CaLaTeSe (space group P4mm), 2 + 2 superlattice by r²SCAN → D$_{calc}$ 5.240 g cm⁻³, mean nearest-neighbor separation 3.025 Å, a-axis length 4.424 Å, length of lattice vector c 12.49 Å, Se–neighbour distance averaged over the 6 closest atoms 3.085 Å, Te–neighbour distance averaged over the 6 closest atoms 3.169 Å
Ba$_{3}$CoSn$_{2}$O$_{9}$ (space group P$\bar{3}$m1, #164) by r2SCAN + SOC → m$_{L}$(Co) with spins along the a direction 0.056 Bohr magnetons
CsTlSeO$_{4}$ (space group I$\bar{4}$, #82) by HSE06 → calculated minimum vertical gap between the valence and conduction bands 5.32 eV, calculated band gap with SOC 5.03 eV, calculated spin-orbit-corrected direct band-gap energy 5.06 eV
BiCdS$_{2}$Br (space group C2/m, #12), Fe at the Cd position, Wyckoff site 2a, x = 0, y = 0, z = 0 by r2SCAN with HSE06 band edges → ZPL energy for electron capture by the +1 charge state 1.42 eV, d$_{FC}$ (electron capture, initial charge state +1) 0.38 eV, avg. phonon energy (e⁻ capture at q = +1) 22 meV, lower limit on the Huang–Rhys factor for electron capture by a center of charge +1 17.0, classical nonradiative multiphonon (NMP) barrier for electron capture in charge state +1 0.72 eV, photoluminescence peak energy for radiative recombination of a conduction-band electron with the defect in charge state +1 1.04 eV
laurite (RuS$_{2}$) by r²SCAN → band-gap shift per unit pressure -2.6 meV/GPa, calculated V(dE_g/dV) 0.47 eV, calculated volume deformation potential of the minimum direct band gap -0.14 eV, B 183 GPa
InGa$_{3}$Al$_{2}$N$_{6}$ (space group P31m, #157), neutral N vacancy (next to 2 Al, 1 Ga and 1 In), 36-atom supercell by LDA (remark: doubtful) → net magnetic moment of the simulation cell (spin only) 0.004 Bohr magnetons, largest on-site spin moment 0.000 Bohr magnetons
Ba3V2O3S4 (space group P63), (10-11) surface, ending in BaS over V, from the bulk band edges by r²SCAN → surface EA 3.29 eV
MnAsS$_{4}$ (space group C2/m, #12) by r2SCAN+rVV10 → volume per atom 19.2 A^3/atom